{"formula": "tetragonal Ga1 Mg1 Rh4 Sc2", "sg": "P4/mmm", "xc": "r2SCAN meta-GGA", "formation energy [eV per atom]": -0.94}